Simulation summary

[r2SCAN+rVV10] BiMoO₄ (space group #2): density = 7.94 g/cm³, energy above competing phases = 86 meV/atom, cohesive energy = 5.13 eV/atom, states at Fermi level = 0.05 per eV per atom
[DFT-r2SCAN] Co₄Ir (space group #87): density = 12.06 g/cm³, energy above competing phases = 23 meV/atom, cohesive energy = 5.18 eV/atom, states at Fermi level = 0.72 per eV per atom
[r2SCAN+rVV10] CaB2C2 (space group I4/mcm): density = 2.72 g/cm³, energy above competing phases = -80 meV/atom, cohesive energy = 6.49 eV/atom
[r2SCAN+rVV10] La3Bi2Te3 (space group P4/nmm): density = 7.61 g/cm³, energy above competing phases = 11 meV/atom, cohesive energy = 4.71 eV/atom, states at Fermi level = 0.30 per eV per atom
[rev-vdW-DF2] LiCuRuBr6 (space group R3): density = 5.005 g/cm³, mean distance to the nearest neighbour = 2.533 Å, lattice constant a = 6.478 Å, lattice constant c = 17.83 Å, mean distance from Li to its 6 nearest neighbours = 2.660 Å, mean distance from Cu to its 6 nearest neighbours = 2.605 Å
[DFT-r2SCAN] GeSi2O2 (space group C2): density = 3.13 g/cm³, energy above competing phases = 65 meV/atom, cohesive energy = 5.53 eV/atom
[r2SCAN+rVV10] Zn3NiS5 (space group Pmn21): density = 4.26 g/cm³, energy above competing phases = 61 meV/atom, cohesive energy = 3.56 eV/atom, states at Fermi level = 0.10 per eV per atom
[DFT-PBEsol] Ta4AuC2 (space group P63/mmc): density = 15.88 g/cm³, energy above competing phases = 9 meV/atom, states at Fermi level = 0.44 per eV per atom
[DFT-r2SCAN] V3AlC2 (space group P63/mmc): density = 5.19 g/cm³, energy above competing phases = 4 meV/atom, cohesive energy = 6.08 eV/atom, states at Fermi level = 0.49 per eV per atom
[r2SCAN+U] Ge₉Li₄O₂₀ (space group #88): density = 4.51 g/cm³
[DFT-r2SCAN] NiPdGe (space group P-62m): density = 9.84 g/cm³, energy above competing phases = 42 meV/atom, cohesive energy = 4.61 eV/atom, states at Fermi level = 0.26 per eV per atom; vs lab value: NiPdGe (PbFCl type, P4/nmm): density 9.74 g/cm³ (X-ray density, X-ray diffraction)
[DFT-r2SCAN] Hf₂O₈SiZr (space group #121): density = 7.87 g/cm³, energy above competing phases = 55 meV/atom, cohesive energy = 7.37 eV/atom